First-principles data

compound	space group	system	theory	result
TaVW6S12Se4	Imm2	-	rVV10	total magnetic moment per atom 0.07 Bohr magnetons per atom
Ba₂Zn₄GaAl₃	P4̄m2, tetragonal	-	r²SCAN	g(E_F) 0.45 per eV per atom
Mn₂CoPt	Cmmm, orthorhombic	at the lattice parameters of Mn₂CoNi	PBEsol+DMFT	long-time d-shell moment in the paramagnet (maximum over sites) 0.974 Bohr magnetons; maximum short-time (τ = 0) d-shell moment 2.217 Bohr magnetons; quasiparticle mass enhancement 2.070
CrSbS	P2₁3, cubic	-	r²SCAN	width of the fully spin-polarized energy window below the VBM 0.13 eV; energy of the other spin channel's band edge above the conduction band minimum 0.46 eV
YCoNiB₂	I4̄m2, tetragonal	-	r²SCAN	average volume per atom 11.7 A^3/atom
ScMn₂B₂	I4/mmm, tetragonal	(110) face	r²SCAN	surface formation energy 2.32 J m⁻²
Ba2HgAsP	Cmc21	-	r2SCAN+rVV10	heat of formation -1.06 eV per atom
K₃InNp₂S₆	C2/m, monoclinic	-	r2SCAN+rVV10	hole effective mass along [100] 1.4 m_e; hole effective mass along [010] 1.4 m_e; effective hole mass along the ab-plane normal 18 m_e
Sn₇Si₂C₃	P3m1, trigonal	pressurized to 2 GPa	MACE-MPA-0 (machine-learned potential)	average volume per atom 21.0 A^3/atom
PtZn₇Ge₈As₁₂P₄	P1, triclinic	-	r²SCAN	average volume per atom 21.8 A^3/atom
Y₃Bi₂Te	Immm, orthorhombic	-	r2SCAN+rVV10	compression modulus 63 GPa
In₃SbS₂	Pmn2₁, orthorhombic	-	r2SCAN+rVV10	N(E_F) including spin-orbit coupling 0.31 per eV per atom